Computed values

Crystal  Space group  Case  Functional  Remark  Result
film of CuPd(110) on TeO2(101)  -  -  r²SCAN+rVV10  -  spacing 1.83 Å
CsRb2YI6  R3  -  r²SCAN+rVV10  -  mean Bader basin volume (Cs) 40.3 Å³; mean Bader basin volume (Rb) 30.7 Å³; mean Bader basin volume (Y) 16.0 Å³; mean Bader basin volume (I) 58.3 Å³
La2Tc3O9  C2/c  -  HSE06  -  largest atomic moment 1.53 μB; magnetisation 0.00 T; lead of parallel spins over the best other order -244 meV per magnetic atom
Fe9Co7  Pm-3m  -  r²SCAN  -  share of the positive part of the expansion at 300 K that modes with a negative Grüneisen parameter cancel, by r2SCAN 0.00 %; mean linear thermal expansion at 300 K in the full quasi-harmonic approximation by r2SCAN 8.7 10⁻⁶/K
In2B2As3P  Fmm2  -  HSE06  -  calculated band gap 0.50 eV
RbSe3Br  R3m  -  MACE-MPA-0 (machine-learned potential)  -  lowest optical phonon at the zone centre (negative if imaginary) -35.97 cm⁻¹
RhBi3  Pnma  (100) face, top layer Bi, then RhBi  r²SCAN+rVV10  -  tensile surface stress averaged over directions 0.4 N/m
Ti4ON3  Pm-3m  -  r²SCAN  -  resistivity at 300 K of a square wire 8 nm wide in r2SCAN, with any correction for spin-orbit coupling 32.2 μΩ cm; Drude lifetime of the electrons at 300 K in r2SCAN, with any correction for spin-orbit coupling 3.1 fs; phonon-limited resistivity at 77 K by Ziman's formula in r2SCAN, with any correction for spin-orbit coupling 3.14 μΩ cm; plasma energy in r2SCAN, with any correction for spin-orbit coupling 7.65 eV; rise of the phonon-limited resistivity with temperature at 300 K in r2SCAN, with any correction for spin-orbit coupling 0.395 % per K; ratio of the highest to the lowest resistivity by direction in r2SCAN, with any correction for spin-orbit coupling 1.00
Pt2AgAu  C2/m  -  r²SCAN  -  states at the Fermi level per eV per atom of its element (Pt 5d) 0.62; states at the Fermi level per eV per atom of its element (Ag 4d) 0.040; states at the Fermi level per eV per atom of its element (Au 5d) 0.12
Ag5Au  Amm2  -  r²SCAN  -  elastic constant (C11) 171 GPa; elastic constant (C12) 81.2 GPa; elastic constant (C13) 77.5 GPa; elastic constant (C22) 148 GPa; elastic constant (C23) 101 GPa; elastic constant (C33) 154 GPa
SrAg2F6  Cmcm  -  r²SCAN  -  gap slope with pressure 14.0 meV/GPa; calculated gap slope with log volume -0.51 eV; calculated least direct gap slope with log volume -0.41 eV; log moment slope with log volume 0.07; hydrostatic bulk modulus 36.4 GPa
MgCdGe2As4  I-4  at 600 K  r²SCAN+rVV10  -  lattice thermal conductivity within one 100 nm grain (a) 2.2 W/(m K); lattice thermal conductivity within one 100 nm grain (b) 2.2 W/(m K); lattice thermal conductivity within one 100 nm grain (c) 1.9 W/(m K)
IrGe2  I4/mcm  -  PBEsol  -  lowest optical phonon at the zone centre (negative if imaginary) 76.05 cm⁻¹
LaAu4In5  C2/m  -  r²SCAN  -  electrons per atom (filled shells, In 5s) 1.3; band centre from the Fermi level (filled shells, In 5s) -5.42 eV; electrons per atom (filled shells, In 5p) 2.0; band centre from the Fermi level (filled shells, In 5p) -3.15 eV
U2O3  P-3m1  -  r²SCAN+U  -  bulk modulus 125 GPa
LaHPo  P-6m2  Ca on the La site  r²SCAN with HSE06 band edges  further charges may be stable  transition level above valence band (+1/-1) 0.94 eV; transition level below conduction band (+1/-1) 1.30 eV